Crystal & Space group & Theory & Remark & Pugh's ratio B/G & Longitudinal acoustic velocity [km/s] & Transverse sound velocity [km/s] & Average elastic wave velocity v_m [km/s] & Debye temperature [K] & Lower limit of lattice thermal conductivity [W m⁻¹ K⁻¹] \\
\hline
Zr2CuC (zirconium copper carbide) & Cmcm & DFT-r2SCAN & metallic, and in good metals electrons carry most of the heat & 3.83 & 5.46 & 2.41 & 2.72 & 324 & 0.92 \\